{"compound": "berndtite (SnS2)", "space_group": "P-3m1, no. 164", "method": "PBEsol, with the gap widened to HSE06's", "electronic dielectric constant with a scissor shift to the HSE06 band gap": 6.7, "static dielectric constant ε0 with a scissor correction to the HSE06 gap": 13.7}
{"compound": "Zn2AlAsSe2", "space_group": "Cmc21, no. 36", "system": "carriers: electrons", "method": "PBEsol, with the gap widened to HSE06's", "electronic dielectric constant with a scissor shift to the HSE06 band gap": 6.6, "static dielectric constant ε0 with a scissor correction to the HSE06 gap": 9.4}